r2SCAN+rVV10 gives hexagonal C3Ge (space group P-6m2, No. 187) a conventional cell volume of 52.62 Å³, a number of atoms in the cell of 4 and a volume per atom of 13.15 Å³.
optB88-vdW predicts that orthorhombic Al3Bi2InSb2 (space group Fmm2, No. 42) has a conventional cell volume of 949.2 Å³, a number of formula units Z of 4 and a volume per atom of 29.66 Å³.
PET-OMat-S (machine-learned potential) gives orthorhombic FeAsO4 (ferric arsenate) (space group Cmcm, No. 63) a conventional cell volume (24 atoms) of 292.4 Å³.
optPBE-vdW predicts that tetragonal RuTi2Zr (space group P4mm, No. 99) has a conventional cell volume of 69.67 Å³ and a number of formula units Z of 1.
vdW-DF-cx predicts that trigonal Ba4I3Te2 (space group P-3m1, No. 164) has a conventional cell volume (Z = 1) of 397.8 Å³ and a volume per atom of 44.20 Å³.
HSE12 predicts that tetragonal GeMn2Pt (space group P4/mmm, No. 123) has a conventional cell volume of 62.94 Å³ and a number of formula units Z of 1.
r²SCAN predicts that monoclinic As3Be2NSi2 (space group C2, No. 5) has a conventional cell volume of 250.0 Å³ and a number of formula units Z of 2.
r2SCAN+rVV10 predicts that Sc2SbS5 (space group P-3m1) has a conventional cell volume of 177.2 Å³ and a number of atoms in the cell of 8.
r²SCAN gives tetragonal GePt3Sr (space group I4mm, No. 107) a conventional cell volume (10 atoms) of 193.0 Å³ and a volume per atom of 19.30 Å³.
r²SCAN predicts that Cu3Al (space group I4/mmm) has a conventional cell volume of 96.41 Å³, a number of atoms in the cell of 8 and a volume per atom of 12.05 Å³.
PBE gives Hf3Ti5Si8 (space group Pm) a conventional cell volume of 254.0 Å³ and a number of formula units Z of 1.
r²SCAN predicts that hexagonal BGe3Hf5 (space group P6_3/mcm, No. 193) has a conventional cell volume (Z = 2) of 310.3 Å³.